First-principles data

We ran r2SCAN+rVV10 on CsLa2AgSe4 (space group Cmcm) and found that its unit cell volume (Z = 4) is 995.5 Å³.

We ran MACE-MPA-0 (machine-learned potential) on Ru2 Si3 Zr1 (space group I4/mmm, No. 139) and found that its unit cell volume (24 atoms) is 391.0 Å³.

When Al4 Ga1 P1 Sb4 (space group R3m, No. 160) is calculated with r2SCAN+SOC, the unit cell volume (hexagonal axes, 30 atoms) is 823.0 Å³.

We ran B3LYP on ferroelectric LiTaO3 and found that its unit cell volume (hexagonal axes, 30 atoms) is 323.6 Å³.